First-principles data

Y (0001)/Ti-ended Ti<sub>5</sub>Si<sub>3</sub> (0001) interface
functional: r2SCAN+rVV10
work of separation: 2.67 J/m²
work of adhesion (at most twice the metal's surface energy): 2.42 J/m²
contact angle: 0 degrees
spacing: 1.81 Å

film of PtSi (100) on CoSi (111)
functional: r2SCAN+rVV10
work of separation: 3.90 J/m²
shortest distance across: 2.24 Å
contact potential: 0.01 eV

film of PbS (100) on Cu<sub>2</sub>CdGeSe<sub>4</sub> (001)
functional: r2SCAN+rVV10
work of separation: 0.57 J/m²
shortest distance across: 2.29 Å
interface dipole: -0.93 eV

Pb(001) on Pb-ended PbTiO3(100) (tetragonal perovskite structure)
functional: r2SCAN+rVV10
remark: this method failed a lab check: a work of adhesion's change between two substrates
work of separation: 0.37 J/m²
work of adhesion (at most twice the metal's surface energy): 0.37 J/m²
contact angle: 102 degrees

F-43m BeS(100) on F-43m BAs(100), fit 3
functional: r2SCAN+rVV10
work of separation: 2.14 J/m²
shortest distance across: 1.89 Å
interface dipole: 1.39 eV

film of ScPt<sub>3</sub> (100) on La<sub>2</sub>O<sub>2</sub>Te (102)
functional: r2SCAN+rVV10
remark: this method failed a lab check: work of separation
work of separation: 1.43 J/m²

La (001)/VB (101) interface
functional: r2SCAN+rVV10
work of separation: 2.98 J/m²
work of adhesion (at most twice the metal's surface energy): 1.68 J/m²
contact angle: 0 degrees
spacing: 2.08 Å

film of Pd (111) on La<sub>2</sub>O<sub>2</sub>S (0001), fit 2
functional: r2SCAN+rVV10
remark: this method failed a lab check: work of separation
work of separation: 1.38 J/m²

F-43m SiGe(110) on P4/nmm PbClF(001)
functional: r2SCAN+rVV10
work of separation: 0.348 J/m²
shortest distance across: 2.28 Å
interface dipole: 0.0460 eV

film of ScPd<sub>3</sub> (110) on Mo (110)
functional: r2SCAN+rVV10
work of separation: 4.09 J/m²
shortest distance across: 2.54 Å
contact potential: -0.166 eV

P-6m2 MoP(10-11) on Cmcm TaB(001)
functional: r2SCAN+rVV10
work of separation: 5.91 J/m²
shortest distance across: 2.32 Å
contact potential: 0.68 eV

Ir (001)/polar orthorhombic hafnia-type HfO<sub>2</sub> (110) interface
functional: r2SCAN+rVV10
remark: this method failed a lab check: a work of adhesion's change between two substrates
work of separation: 2.20 J/m²
work of adhesion (at most twice the metal's surface energy): 2.20 J/m²
contact angle: 112 degrees

film of TbHg (110) on InGaAs<sub>2</sub> (100) [zincblende (110)], fit 2
functional: r2SCAN+rVV10
remark: this method failed a lab check: work of separation
work of separation: 1.69 J/m²

film of Au (111) on BiO<sub>2</sub> (100)
functional: r2SCAN+rVV10
remark: this method failed a lab check: work of separation
work of separation: 0.467 J/m²

film of BaBiO<sub>3</sub> (20-1) on HfS<sub>2</sub> (0001)
functional: r2SCAN+rVV10
work of separation: 0.326 J/m²
shortest distance across: 3.20 Å
interface dipole: -1.54 eV

film of SrZn<sub>2</sub>As<sub>2</sub> (0001) on Sb<sub>2</sub>Te<sub>3</sub> (0001)
functional: r2SCAN+rVV10
work of separation: 0.496 J/m²
shortest distance across: 2.83 Å
interface dipole: 0.427 eV